rev-vdW-DF2 run on Hf4Ta2NbC7 (C2/m) finished: unit-cell volume = 330.1 Å³, number of formula units Z = 2